DFT results

Within r²SCAN, LiO₈Ta₃ [P2₁/c, no. 14] (600 K) is found to have a frequency at 50% cumulative lattice thermal conductivity of 45 1/cm and a frequency at 90% cumulative lattice thermal conductivity of 133 1/cm.

AgGe₃Sr₂ [Fmmm, no. 69] was studied in r²SCAN, where its C44 equals 29.1 GPa, its C55 equals 49.2 GPa and its C66 equals 29.1 GPa.

Within r2SCAN+rVV10, amorphous 82.2TiO₂-11.1Nb₂O₅-6.7SiO₂ (mol%) (remark: a learned potential made the glass) is found to have a mass density ρm of 4.00 g cm⁻³.

Si₂Ti₂V [P4/mbm, no. 127] (ε_[110] = +0.5%, uniaxial) was studied in MACE-MPA-0 (machine-learned potential), where its wavenumber of the lowest-lying optical phonon at the Brillouin zone centre (negative if imaginary) equals 120.4 1/cm.

Within r²SCAN, the (101) face of CoO₄PdZn [Imma, no. 74] (top layer Zn, then 3 O) is found to have a workfunction of 5.32 eV.

HgSe₃Zn₂ [C2, no. 5] was studied in Stillinger-Weber (force field), where its Voigt–Reuss–Hill shear modulus equals 21.15 GPa, its Hill-averaged Young's modulus equals 59.56 GPa, its Voigt-Reuss-Hill Poisson ratio ν_VRH equals 0.408, its longitudinal acoustic velocity (polycrystalline average) equals 4.430 km/s, its shear sound speed (polycrystalline) equals 1.746 km/s and its Debye temperature from elastic constants equals 208.1 K.

Within r2SCAN+rVV10, against HSE06's band edges, Zn replacing In in CuAu-ordered AlAs₂In is found to have an acceptor ionization energy ΔEA from the valence band edge of 0.06 eV and a trap depth of the deepest defect level, relative to the nearest band edge of 0.06 eV.

Within HSE06, Ti on Si's site in amorphous HfSiO4 (mean over sites) (remark: this method failed its lab check; a learned potential made the glass; the carrier often lies away from the defect) is found to have an E(+/0) - E_VBM of 0.66 eV and an E_CBM - E(+/0) of 5.27 eV.

CaMgAuAl [Cmc21] was studied in PET-OMat-S (machine-learned potential), where its wavenumber of the lowest-lying optical phonon at the Brillouin zone centre (negative if imaginary) equals 64.11 1/cm.

Within r²SCAN, DyLiSn [P6₃mc, no. 186] is found to have a volume of 23.0 Å³/atom.

Within r2SCANh, of the electrons alone, at long wavelengths, Mg2Ga2(CN2)5 [P-1] is found to have a refractive index anisotropy (Δn) of 0.471 and an optical refractive index of 1.782.

Within r²SCAN, AgIn₅La [P4/mmm, no. 123] (-1.5% isotropic strain within the (001) plane) is found to have a lattice parameter a of 4.801 Å, a unit cell dimension c of 7.743 Å, a crystallographic density Dx of 7.638 g cm⁻³, a ⟨dNN⟩ of 2.998 Å, a distance from silver to the closest atom in its first coordination shell of 2.865 Å and a distance from silver to the furthest atom in its first coordination sphere of 2.865 Å.

amorphous B₃₇N₃₂H₃₁ (2.405 g/cm3) was studied in r2SCAN+rVV10 (remark: a learned potential made the glass; the glass is under strong stress), where its Cahill-Pohl lower limit to the thermal conductivity at 300 K equals 2.0 W/(m K), its high-temperature minimum thermal conductivity (Cahill model) equals 4.3 W/(m K), its longitudinal sound velocity equals 11.9 km/s and its vT equals 6.85 km/s.

Within the study of a defect (r2SCAN, against HSE06's band edges), Fe replacing Al in sapphire (Al₂O₃) is found to have a formation energy of the defect with the Fermi level at mid-gap, under growth conditions that favour it of 0.70 eV.

GeTiZr [P4/nmm, no. 129] was studied in PET-OMAD-S (machine-learned potential), where its K0 equals 118 GPa.

CrGd₆S₁₄Si₂ [P1, no. 1] was studied in r²SCAN, where its E_form equals -1.85 eV per atom.

BiNbSb₂Te₆ [P3, no. 143] was studied in r2SCAN+rVV10, where its crystallographic density Dx equals 6.81 g cm⁻³, its decomposition energy (negative if stable) equals 46 meV/atom, its energy of cohesion equals 3.24 eV per atom and its Fermi-level density of states equals 0.28 per eV per atom.

AsBa₂KO [P4/mmm, no. 123] was studied in HSE06, where its calculated smallest direct gap equals 1.00 eV and its calculated band gap including spin-orbit coupling equals 0.92 eV.

Within r²SCAN, AlNi₆Ti [P4/mmm, no. 123] is found to have a magnetization of 0.075 T and a spin polarization at EF of -74 %.

Within r²SCAN, CaMg₅P₄ [P3̄m1, no. 164] (600 K) is found to have a median mean free path of heat carriers of 5.8 nm, a median phonon group velocity (heat-carrying modes) of 3.9 km/s and a median lifetime of heat-carrying phonons of 1.4 ps.

Within HSE06, Au₃S₂Te₂V [Cmm2, no. 35] is found to have a calculated band gap of 0.94 eV.

Within r2SCAN+rVV10, ISb₂Te [R3̄m, no. 166] is found to have a volume of 35.2 Å³/atom.

Within r²SCAN, baddeleyite-type HfO₂ is found to have an rms displacement u_rms of Hf along [100] at T = 298 K of 0.052 Å, a √⟨u_b²⟩ of Hf at 298 K of 0.050 Å, a √⟨u_c²⟩ of Hf at 298 K of 0.052 Å, an rms displacement u_rms of O along [100] at T = 298 K of 0.068 Å, a √⟨u_b²⟩ of O at 298 K of 0.071 Å and a √⟨u_c²⟩ of O at 298 K of 0.071 Å.

Within r²SCAN, CaYPt2 [Amm2] is found to have a ρ × λ (worst axis) of 27.6 ×10⁻¹⁶ Ω m².

ε-Fe2N [P-31m] was studied in PBEsol+DMFT at 600 K, paramagnetic, where its m*/m_band (DMFT) equals 4.24, its DMFT Sommerfeld coefficient Cel/T per formula unit equals 55.2 mJ/(mol K²), its DMFT instantaneous local magnetic moment equals 2.46 μ_B, its local magnetic moment at long times in dynamical mean-field theory equals 1.81 μ_B and its DMFT bandgap Eg in the PM phase equals 0.0 eV.

AgRhS₂ [P3̄m1, no. 164] was studied in PET-OMAD-S (machine-learned potential) (remark: without LO-TO splitting), where its highest optical phonon frequency at Γ equals 303 1/cm.

V2MoF8 [C2/m] was studied in HSE06, where its calculated band gap equals 0.33 eV.

Within HSE06, AlCaGe₂Mg [I4̄m2, no. 119] is found to have a DOS near EF (about ±0.2 eV) of 0.292 states/eV per atom.

Within r²SCAN, Ni₂RhSn₄ [R3̄m, no. 166] is found to have a tin 5p occupation number per atom of 2.6 and a tin 5p band centre (filled states only, Fermi level at zero) of -3.53 eV.

Pb3Zn2S2Te3 [Imm2] was studied in r²SCAN, where its conduction-band effective mass equals 1.13 m0.

GaPt₂Sc₃ [P4/mmm, no. 123] was studied in r²SCAN, where its K0 equals 121 GPa.

Within r²SCAN, AsGeHf₄N₂ [P6̄m2, no. 187] is found to have a calculated band gap of 0.00 eV.